SevenNet-l3i5 (machine-learned potential) gives Mg2PtGaO6 (space group R3) a bulk modulus of 156 GPa.
SevenNet-l3i5 (machine-learned potential) gives Ru2VO6 (space group P-42_1m, #113) a bulk modulus of 216 GPa.
r²SCAN gives Er (space group P63/mmc) a bulk modulus of 44 GPa. In the lab, it shows a bulk modulus of 41.1 GPa (298 K, isothermal).
GGA-PBEsol gives TiTaMn4 (space group P6_3mc, #186) a bulk modulus of 261 GPa.
GGA-PBEsol predicts that CaSO4 (space group Pmn21) has a bulk modulus of 56 GPa. Experimentally, CaSO4 (anhydrite, Cmcm) has a bulk modulus of 56.1 GPa (adiabatic).
r²SCAN gives Mg5RhPt6 (space group Immm, #71) a bulk modulus of 156 GPa.
r²SCAN predicts that Ca4GaSnN2 (space group Amm2) has a bulk modulus of 54 GPa.
r²SCAN predicts that SrIrTeO6 (space group P-31c, #163) has a bulk modulus of 105 GPa.
r²SCAN gives Y2MnRu2 (space group Immm) a bulk modulus of 106 GPa.
r²SCAN+rVV10 predicts that TlTbS2 (space group R-3m) has a bulk modulus of 53 GPa.
SevenNet-l3i5 (machine-learned potential) predicts that Li2SiSe3 (space group Imm2, #44) has a bulk modulus of 31 GPa.
r²SCAN+rVV10 gives NdBN2 (space group P21) a bulk modulus of 133 GPa.
r²SCAN+rVV10 gives BaSrZnSe3 (space group Pnma, #62) a bulk modulus of 46 GPa.
r²SCAN gives VW3Cr2 (space group P4/mmm) a bulk modulus of 286 GPa.
GGA-PBEsol predicts that RbMg2BO3Br2 (space group R32, #155) has a bulk modulus of 31 GPa.
r²SCAN predicts that Mg4PdCu (space group I422, #97) has a bulk modulus of 65 GPa.
r²SCAN gives Ca2YPt2 (space group P4/mbm, #127) a bulk modulus of 70 GPa.
MACE-MPA-0 (machine-learned potential) predicts that IrNiAg5 (space group Cm, #8) has a bulk modulus of 116 GPa.
GGA-PBE predicts that NH4Cl (space group P-43m, #215) has a bulk modulus of 22 GPa. In the lab, NH4Cl (solid, Pm-3m) shows a bulk modulus of 19.7 GPa.
PET-OMat-S (machine-learned potential) predicts that Co2Pt2Ni3 (space group R-3m, #166) has a bulk modulus of 209 GPa.
r²SCAN gives PbReO4Cl (space group Pmn21) a bulk modulus of 25 GPa.
r²SCAN predicts that Mg3Pt2Ga4 (space group C2/m, #12) has a bulk modulus of 100 GPa.
r²SCAN+rVV10 gives Nd2O2S (space group P-3m1, #164) a bulk modulus of 119 GPa.
r²SCAN+rVV10 predicts that MgAs2 (space group P2_1/c, #14) has a bulk modulus of 43 GPa.
r²SCAN predicts that MnPd3Al4 (space group P4/mmm, #123) has a bulk modulus of 143 GPa.
r²SCAN+U gives RbVOF3 (space group Pbam) a bulk modulus of 37 GPa.
r²SCAN gives Ra3Ga2O5F2 (space group I4/mmm) a bulk modulus of 95 GPa.
r²SCAN+rVV10 gives CsBiF6 (space group R-3, #148) a bulk modulus of 19 GPa.
GGA-PBEsol predicts that MgSc2Zr (space group P4/mmm, #123) has a bulk modulus of 59 GPa.
r²SCAN gives Sr2CaO3 (space group Fddd) a bulk modulus of 99 GPa.
r²SCAN+U gives Al2VO4 (space group Imma) a bulk modulus of 216 GPa.
r²SCAN+U predicts that delafossite CuCoO2 (space group R-3m) has a bulk modulus of 205 GPa.